Formula, Symmetry, Functional, Result
Ag2AsSe5, P1, r2SCAN+rVV10, hull distance 148 meV/atom; cohesion energy 2.82 eV/atom; total density of states (TDOS) at EF 0.45 per eV per atom; unrenormalised electronic heat capacity coefficient 8.48 mJ/(mol K²); density ρ 5.20 g/cc
Au5Zn2Al, Pbam, DFT (r2SCAN), hull distance 18 meV/atom; cohesion energy 3.19 eV/atom; total density of states (TDOS) at EF 0.24 per eV per atom; unrenormalised electronic heat capacity coefficient 4.64 mJ/(mol K²); density ρ 14.6 g/cc; formation energy E_f calculated with spin–orbit coupling (SOC) -0.239 eV/atom